| compound | symmetry | method | result |
|---|---|---|---|
| Sc4Pd4Cu4Ga2AlIn | I-42m | SOGGA11 | unit cell volume 533.9 Å³; number of atoms in the cell 32; volume per atom 16.69 Å³ |
| Sc3Hf2TaRu6 | Cmmm | DFT-r2SCAN | unit cell volume (24 atoms) 393.3 Å³ |